First-principles data

- K2Pd(SO4)2 in P-1, triclinic, for T = 300 K: r²SCAN median speed (heat carriers) 2.1 km/s
- arsenopyrite-type rhodium diantimonide, for T = 600 K: r²SCAN cubic forces at classical thermal displacements percent of harmonic 21, four phonon percent of heat carrying phonons scattering 8, tunnelling percent of conductivity 2
- Al2SnO5 in C2/c: r2SCAN+rVV10 hole self-trapping energy 0.84 eV, depth of the self-trapped hole's level 2.26 eV
- CaHgGe in P63/mmc, hexagonal: GGA-PBEsol elastic constant C33 60.36 GPa, elastic constant C44 39.71 GPa, Poisson's ratio (Hill average) 0.284, longitudinal speed of sound in a polycrystal 3.774 km/s, transverse speed of sound in a polycrystal 2.072 km/s, elastic Debye temperature 242.6 K
- La2SnP in Cmcm: r2SCAN+rVV10 electrons per atom (filled shells, La 5d) 2.1, electrons per atom (filled shells, La 4f) 0.1, band centre from the Fermi level (filled shells, La 4f) -1.84 eV, electrons per atom (filled shells, Sn 5s) 1.3, band centre from the Fermi level (filled shells, Sn 5s) -7.32 eV, electrons per atom (filled shells, Sn 5p) 2.7
- MnAuAl in P4/mmm: r²SCAN width of hyperbolic range 0.00 eV, mean interband ε2 from 800 to 2500 nm 36
- ZrGeSe3S in Cmc21, orthorhombic, positive charge carriers (holes): HSE06+SOC Seebeck coefficient at 300 K (doping 1e+18 per cm³) 422 μV/K, Seebeck coefficient at 300 K (doping 1e+19 per cm³) 230 μV/K, Seebeck coefficient at 300 K (doping 1e+20 per cm³) 81 μV/K, Seebeck coefficient at 300 K (doping 1e+21 per cm³) 23 μV/K
- a-Ge0.35Si0.26Se0.39: r2SCAN+rVV10 (remark: a learned potential made the glass) electronic dielectric constant 11.0, static dielectric constant 15.5